Simulation summary

compound; symmetry; functional; ratio of the lowest phonon gap's upper edge to its lower by r2SCAN (1 if there is no gap); zero-point energy by r2SCAN [meV per atom]; vibrational entropy at 298 K by r2SCAN [J/(mol K)]; lab value
TaC; P6₃/mmc; r2SCAN, harmonic; 2.51; 72.3; 40.2; TaC (Fm-3m): standard entropy 42.37 J/(mol K) (298 K)
TaP; P6̄m2; r2SCAN, harmonic; 1.59; 47.7; 49.0; -